DFT results

- PuClF2 in #63: r2SCAN meta-GGA formation enthalpy -3.61 eV per atom
- CrWF6 in R-3: r²SCAN+U shear modulus 25.4 GPa, modulus of elasticity 60.5 GPa, negative ratio of transverse to axial strain 0.19, crystallographic density D_x 5.62 g cm⁻³, bulk modulus under hydrostatic loading 29.4 GPa, A_U 7.6